Computed values

HSE06 gives BiAlCd₂O₆ [R3] a volume of the unit cell (hexagonal axes, Z = 3) of 348.8 Å³.
PET-OMat-S (machine-learned potential) predicts that Al₆NbTi [C2/m] has a volume of the unit cell (Z = 2) of 255.1 Å³.
r2SCAN gives CuCr2Te2SeCl [Ima2] a volume of the unit cell of 661.6 Å³, a number of formula units Z of 4 and a volume per atom of 23.63 Å³.
r2SCAN gives MgNbNi2 [Fm-3m] a volume of the unit cell (16 atoms) of 222.1 Å³.
PET-OMat-S+D3(BJ) (machine-learned potential) gives Ga₂HgSSe₃ [P1] a volume of the unit cell (Z = 1) of 173.8 Å³.
LDA predicts that BiLaNa₂S₄ [P2/m] has a volume of the unit cell of 187.8 Å³, a number of atoms in the cell of 8 and a volume per atom of 23.47 Å³.
MS2 gives Sr₂LiNSe [P4/mmm] a volume of the unit cell (Z = 1) of 107.7 Å³.
r2SCAN+D4 gives C [Fd-3m] a volume of the unit cell (8 atoms) of 44.88 Å³.